Simulation summary

When GeSi2C2Sn in P3m1 is calculated with PET-MAD-S 1.6 (machine-learned potential), the cell volume is 92.58 Å³, the number of formula units Z is 1 and the volume per atom is 15.43 Å³.